crystal  symmetry  method  result
tetragonal Ga$_2$Cu$_5$Mn  P4/mmm  DFT (r2SCAN)  elastic stiffness constant C$_{11}$ 244 GPa; elastic stiffness constant C$_{12}$ 37.8 GPa; elastic stiffness constant C$_{13}$ 126 GPa; elastic stiffness constant C$_{33}$ 158 GPa; elastic stiffness constant C$_{44}$ 101 GPa; elastic stiffness constant C$_{66}$ 4.6 GPa
cubic Ru$_4$Sm$_3$Ge$_{13}$  Pm$\bar{3}$n  DFT (r2SCAN)  elastic stiffness constant C$_{11}$ 203 GPa; elastic stiffness constant C$_{12}$ 76.6 GPa; elastic stiffness constant C$_{44}$ 58.6 GPa
cubic GaPdMgY  F$\bar{4}$3m  DFT (r2SCAN)  elastic stiffness constant C$_{11}$ 106 GPa; elastic stiffness constant C$_{12}$ 69.7 GPa; elastic stiffness constant C$_{44}$ 30.6 GPa
monoclinic Bi$_4$Ba$_3$O  P2$_1$/c  r²SCAN+rVV10  elastic stiffness constant C$_{44}$ 13.7 GPa; elastic stiffness constant C$_{55}$ 16.6 GPa; elastic stiffness constant C$_{66}$ 14.5 GPa; elastic stiffness constant C$_{15}$ -0.3 GPa; elastic stiffness constant C$_{25}$ -2.1 GPa; elastic stiffness constant C$_{35}$ 0.6 GPa
tetragonal Rh$_5$Ta$_4$Sb$_5$  I$\bar{4}$  DFT (r2SCAN)  elastic stiffness constant C$_{16}$ -9.7 GPa
Na4Ga3Ge3O12I  P-43n  DFT (r2SCAN)  elastic stiffness constant C$_{11}$ 76.1 GPa; elastic stiffness constant C$_{12}$ 48.5 GPa; elastic stiffness constant C$_{44}$ 26.3 GPa
C8H10BLiO10  P-1  r²SCAN+rVV10  elastic stiffness constant C$_{24}$ 0.2 GPa; elastic stiffness constant C$_{25}$ -0.3 GPa; elastic stiffness constant C$_{26}$ -1.5 GPa; elastic stiffness constant C$_{34}$ 1.5 GPa; elastic stiffness constant C$_{35}$ 0.4 GPa; elastic stiffness constant C$_{36}$ 2.5 GPa
tetragonal CuNbGe  P4/nmm  DFT (r2SCAN)  elastic stiffness constant C$_{11}$ 265 GPa; elastic stiffness constant C$_{12}$ 157 GPa; elastic stiffness constant C$_{13}$ 121 GPa; elastic stiffness constant C$_{33}$ 283 GPa; elastic stiffness constant C$_{44}$ 76.0 GPa; elastic stiffness constant C$_{66}$ 147 GPa
monoclinic NdKGeS$_4$  P2$_1$  r²SCAN+rVV10 and r²SCAN  elastic stiffness constant C$_{46}$ -0.2 GPa
monoclinic Co$_3$SbP$_4$O$_{16}$  Pm  r²SCAN+U  elastic stiffness constant C$_{46}$ -4.7 GPa
tetragonal In$_2$TaTi  P4/mmm  DFT (r2SCAN)  elastic stiffness constant C$_{11}$ 242 GPa; elastic stiffness constant C$_{12}$ 36.3 GPa; elastic stiffness constant C$_{13}$ 83.6 GPa; elastic stiffness constant C$_{33}$ 168 GPa; elastic stiffness constant C$_{44}$ 82.2 GPa; elastic stiffness constant C$_{66}$ 26.9 GPa
MgV2O2F8  C2/m  r²SCAN+rVV10  elastic stiffness constant C$_{11}$ 57.7 GPa; elastic stiffness constant C$_{12}$ 13.6 GPa; elastic stiffness constant C$_{13}$ 12.0 GPa; elastic stiffness constant C$_{22}$ 103 GPa; elastic stiffness constant C$_{23}$ 12.8 GPa; elastic stiffness constant C$_{33}$ 28.2 GPa
tetragonal Cu$_2$SrO$_2$  I4$_1$/amd  DFT (r2SCAN)  elastic stiffness constant C$_{11}$ 111 GPa; elastic stiffness constant C$_{12}$ 40.2 GPa; elastic stiffness constant C$_{13}$ 75.5 GPa; elastic stiffness constant C$_{33}$ 213 GPa; elastic stiffness constant C$_{44}$ 25.7 GPa; elastic stiffness constant C$_{66}$ 21.5 GPa
orthorhombic SiNF  Pmn2$_1$  r²SCAN+rVV10  elastic stiffness constant C$_{44}$ 37.8 GPa; elastic stiffness constant C$_{55}$ 131 GPa; elastic stiffness constant C$_{66}$ 15.3 GPa
M-TaYO$_4$  C2/c  DFT (r2SCAN)  elastic stiffness constant C$_{44}$ 66.2 GPa; elastic stiffness constant C$_{55}$ 95.7 GPa; elastic stiffness constant C$_{66}$ 67.3 GPa; elastic stiffness constant C$_{15}$ 10.9 GPa; elastic stiffness constant C$_{25}$ -6.4 GPa; elastic stiffness constant C$_{35}$ -23.3 GPa
triclinic C$_9$H$_{13}$ClNO$_2$P  P$\bar{1}$  r²SCAN+rVV10  elastic stiffness constant C$_{45}$ 0.8 GPa; elastic stiffness constant C$_{46}$ 0.2 GPa; elastic stiffness constant C$_{56}$ -1.3 GPa